We ran r2SCAN+D3(BJ)-ATM on tetragonal ZrTaNbN in #129 and found that its volume of the conventional unit cell (Z = 2) is 122.1 Å³ and its volume per atom is 15.27 Å³. We ran DFT-r2SCAN on cubic RbNa₄Ag₃F₁₂ in #204 and found that its volume of the conventional unit cell (Z = 2) is 567.2 Å³ and its volume per atom is 14.18 Å³. We ran DFT-r2SCAN on cubic Mn₂CoGe in #216 and found that its volume of the conventional unit cell is 211.0 Å³ and its number of atoms in the cell is 16. When In2AlN2As in P3m1 is calculated with DFT-r2SCAN, the volume of the conventional unit cell is 206.8 Å³, the number of atoms in the cell is 12 and the volume per atom is 17.23 Å³. When rhombohedral Li₂ZrMoO₆ in #146 is calculated with PET-OMAD-S (machine-learned potential), the volume of the conventional unit cell (hexagonal axes) is 319.0 Å³ and the number of atoms in the cell is 30. When LaI2 in I4/mmm is calculated with r2SCAN+rVV10, the volume of the conventional unit cell is 216.9 Å³, the number of formula units Z is 2 and the volume per atom is 36.15 Å³. When monoclinic Sb₂S₂Te in #12 is calculated with rev-vdW-DF2, the volume of the conventional unit cell (Z = 2) is 276.3 Å³ and the volume per atom is 27.63 Å³. When orthorhombic BaInAlSi in #63 is calculated with DFT-r2SCAN, the volume of the conventional unit cell (16 atoms) is 421.8 Å³. We ran MACE-MPA-0 (machine-learned potential) on monoclinic ordered Al₀.₂₅In₀.₂₅Ga₀.₅Sb in #8 and found that its volume of the conventional unit cell is 1001 Å³ and its number of atoms in the cell is 32. When B2 YZn is calculated with rVV10, the volume of the conventional unit cell (2 atoms) is 46.05 Å³. When monoclinic Cd₂HgZnTe₄ in #6 is calculated with Stillinger-Weber (force field), the volume of the conventional unit cell is 259.3 Å³ and the number of formula units Z is 1. When ZrB12 in Fm-3m is calculated with r2SCAN+rVV10, the volume of the conventional unit cell (Z = 4) is 403.0 Å³. When Pb2GeSiO8 in C2/m is calculated with BEEF-vdW, the volume of the conventional unit cell is 281.4 Å³ and the number of formula units Z is 2. When BaFe2Ge2 in I4/mmm is calculated with DFT-r2SCAN, the volume of the conventional unit cell is 217.0 Å³ and the number of formula units Z is 2. We ran r2SCAN+rVV10 on Ti2GaH in I4/mcm and found that its volume of the conventional unit cell (16 atoms) is 201.8 Å³. We ran r2SCAN+rVV10 on orthorhombic Rb₂Ni₃Se₄ in #69 and found that its volume of the conventional unit cell (36 atoms) is 864.0 Å³. We ran DFT-r2SCAN on orthorhombic Tb₃SbO₇ in #63 and found that its volume of the conventional unit cell (Z = 4) is 587.8 Å³. We ran DFT-r2SCAN on tetragonal BaRu₄B₄ in #86 and found that its volume of the conventional unit cell (18 atoms) is 235.3 Å³. When rhombohedral InAl₆P₆As in #160 is calculated with DFT (LDA), the volume of the conventional unit cell (hexagonal axes) is 881.3 Å³, the number of atoms in the cell is 42 and the volume per atom is 20.98 Å³. We ran DFT-PBEsol on Ti2CoP in Amm2 and found that its volume of the conventional unit cell (Z = 2) is 107.2 Å³. When monoclinic In₃GaAs₃P in #8 is calculated with DFT-PBEsol, the volume of the conventional unit cell is 416.8 Å³ and the number of formula units Z is 2. We ran DFT-PBEsol on cubic Bi₃GaO in #221 and found that its volume of the conventional unit cell is 119.0 Å³ and its number of atoms in the cell is 5. We ran DFT-r2SCAN on rhombohedral MgBe₄O₅ in #160 and found that its volume of the conventional unit cell (hexagonal axes, Z = 3) is 227.1 Å³. We ran DFT-PBEsol on MgPdF6 in R-3 and found that its volume of the conventional unit cell (hexagonal axes, 24 atoms) is 294.0 Å³. When HfSc2Pt2Ag3 in Amm2 is calculated with MACE-MPA-0 (machine-learned potential), the volume of the conventional unit cell is 310.4 Å³, the number of formula units Z is 2 and the volume per atom is 19.40 Å³. We ran HSE12+SOC on Mo2Co in I4/mcm and found that its volume of the conventional unit cell (12 atoms) is 163.0 Å³. When orthorhombic Ca₂IrPdZn in #44 is calculated with PET-OMat-S (machine-learned potential), the volume of the conventional unit cell is 211.0 Å³ and the number of atoms in the cell is 10. We ran r2SCAN+rVV10 on orthorhombic GdTe₃ in #63 and found that its volume of the conventional unit cell is 484.8 Å³ and its number of formula units Z is 4. We ran DFT-r2SCAN on orthorhombic CsSrCl₃ in #63 and found that its volume of the conventional unit cell is 689.2 Å³, its number of formula units Z is 4 and its volume per atom is 34.46 Å³. When MgTi2NbN4 in Cmmm is calculated with DFT-r2SCAN, the volume of the conventional unit cell (16 atoms) is 158.1 Å³. We ran r2SCAN+rVV10 on tetragonal Be₆SnTe₈ in #111 and found that its volume of the conventional unit cell is 376.2 Å³, its number of atoms in the cell is 15 and its volume per atom is 25.08 Å³. When tetragonal LaPt₂O₄ in #88 is calculated with DFT-PBE, the volume of the conventional unit cell (Z = 4) is 376.9 Å³.